{"compound": "Ba2InZrO6", "space_group": "P4/mmm, tetragonal", "method": "HSE06", "calculated band gap [eV]": 0.00}
{"compound": "CsYHgBr6", "space_group": "P312", "system": "at 1 GPa", "method": "DD-r2SCANH", "calculated band gap [eV]": 4.50}
{"compound": "TlCuTcBr6", "space_group": "P312, trigonal", "method": "HSE06", "calculated band gap [eV]": 1.17}
{"compound": "AgCuBr6", "space_group": "R-3, rhombohedral", "method": "LDA", "calculated band gap [eV]": 0.00}